DFT results

Calculations on InAu₆Sb (I4/mmm, No. 139) with r²SCAN yield a nearest neighbours (Au–Au) of 2.77 Å, a nearest neighbours (Au–In) of 2.77 Å and a nearest neighbours (Au–Sb) of 2.87 Å.
Calculations on MnWNb₆ (I4/mmm, No. 139) with r²SCAN yield a nearest neighbours (Nb–Mn) of 2.79 Å, a nearest neighbours (Nb–W) of 2.79 Å and a nearest neighbours (Nb–Nb) of 2.82 Å.
Calculations on Cu₃P₈S₆Cl₃ (Pnma, No. 62) with r²SCAN yield a nearest neighbours (P–S) of 2.08 Å, a nearest neighbours (Cu–P) of 2.21 Å and a nearest neighbours (Cu–Cl) of 2.29 Å.
Calculations on GaPd₆Mg (Cmmm, No. 65) with r²SCAN yield a nearest neighbours (Pd–Ga) of 2.53 Å and a nearest neighbours (Mg–Pd) of 2.70 Å.
With r²SCAN, we obtain for Al₄Au₂YSi (P4/nmm, No. 129) a nearest neighbours (Au–Si) of 2.42 Å, a nearest neighbours (Au–Al) of 2.56 Å and a nearest neighbours (Y–Si) of 3.20 Å.
With r²SCAN+rVV10, we obtain for BaCaS2 (P4/nmm) a nearest neighbours (Ca–S) of 2.76 Å and a nearest neighbours (Ba–S) of 3.06 Å.
With r²SCAN+rVV10, we obtain for KCaAsO₄·8H₂O (Amm2, No. 38) a nearest neighbours (H–O) of 0.98 Å, a nearest neighbours (As–O) of 1.69 Å, a nearest neighbours (Ca–O) of 2.44 Å and a nearest neighbours (K–O) of 2.72 Å.
Calculations on U₂BaNa₂S₇ (I4/mmm, No. 139) with r²SCAN+rVV10 yield a nearest neighbours (U–S) of 2.47 Å, a nearest neighbours (Na–S) of 2.70 Å and a nearest neighbours (Ba–S) of 3.53 Å.
With r²SCAN+rVV10, we obtain for SnCsAsBr₆ (P312, No. 149) a nearest neighbours (As–Br) of 2.66 Å, a nearest neighbours (Sn–Br) of 2.97 Å and a nearest neighbours (Cs–Br) of 3.55 Å.
Calculations on Ga₂SrGe₂O₈ (P2₁/c, No. 14) with r²SCAN yield a nearest neighbours (Ge–O) of 1.74 Å, a nearest neighbours (Ga–O) of 1.81 Å and a nearest neighbours (Sr–O) of 2.58 Å.
With r²SCAN, we obtain for Cu₆Pt₅Pd (P2/m, No. 10) a nearest neighbours (Pt–Cu) of 2.62 Å and a nearest neighbours (Pd–Cu) of 2.63 Å.
With r²SCAN+U, we obtain for MoY₂LiO₆ (P2₁/c, No. 14) a nearest neighbours (Mo–O) of 1.92 Å, a nearest neighbours (Li–O) of 2.09 Å and a nearest neighbours (Y–O) of 2.22 Å.
With r²SCAN+U+rVV10, we obtain for FeCuICl₃ (P1, No. 1) a nearest neighbours (Fe–Cl) of 2.23 Å, a nearest neighbours (Cu–Cl) of 2.29 Å and a nearest neighbours (Cu–I) of 2.55 Å.
With r²SCAN+rVV10, we obtain for C₂₆H₂₄CdF₂N₈O₁₀ (P-1, No. 2) a nearest neighbours (Cd–O) of 2.27 Å.
With r²SCAN+rVV10, we obtain for Bi₅Sr₈Se (I-4, No. 82) a nearest neighbours (Sr–Se) of 3.22 Å and a nearest neighbours (Sr–Bi) of 3.33 Å.
With r²SCAN, we obtain for Cu₃PdLa₄ (Pmm2, No. 25) a nearest neighbours (Cu–Cu) of 2.70 Å, a nearest neighbours (Pd–Cu) of 2.80 Å, a nearest neighbours (La–Cu) of 2.97 Å and a nearest neighbours (La–Pd) of 3.06 Å.